DFT results

According to HSE06 with spin-orbit coupling where it matters, averaged at 300 K, over all directions, Ag<sub>3</sub>AsSe<sub>4</sub> [Pmn2<sub>1</sub>, orthorhombic] has a HSE06 mean hole effective mass m<sub>h</sub>* of 0.93 mₑ.